{"compound": "Ge1 Rh1", "space_group": "P2_1/c, #14", "method": "r²SCAN", "mean interband ε″ (800–2500 nm)": 31}
{"compound": "La2 Pd2 Sn1", "space_group": "Immm, #71", "method": "r²SCAN", "mean interband ε″ (800–2500 nm)": 29}
{"compound": "YPdCuGa2", "space_group": "I-4m2", "method": "r²SCAN", "mean interband ε″ (800–2500 nm)": 32}
{"compound": "Nb1 Ni1 Pd1 Ta1", "space_group": "P4mm, #99", "method": "r²SCAN", "mean interband ε″ (800–2500 nm)": 32}
{"compound": "Al1 Fe2 Zr2", "space_group": "Cmmm, #65", "method": "r²SCAN", "mean interband ε″ (800–2500 nm)": 34}
{"compound": "B4 Ba2 Ir3 Rh2", "space_group": "Fmmm, #69", "method": "r²SCAN", "mean interband ε″ (800–2500 nm)": 20}
{"compound": "Nb6FeGa2", "space_group": "P-62m", "method": "r²SCAN", "mean interband ε″ (800–2500 nm)": 48}
{"compound": "Co2 La3 Sn7", "space_group": "Cmmm, #65", "method": "r²SCAN", "mean interband ε″ (800–2500 nm)": 32}
{"compound": "NiAlTe", "space_group": "R3m", "method": "r2SCAN+rVV10", "mean interband ε″ (800–2500 nm)": 2.4}
{"compound": "Au6 Ba2 Ga1 Ge1", "space_group": "Immm, #71", "method": "r²SCAN", "mean interband ε″ (800–2500 nm)": 29}
{"compound": "Au1 Ba2 Ge1 Ir1", "space_group": "P4/nmm, #129", "method": "r²SCAN", "mean interband ε″ (800–2500 nm)": 25}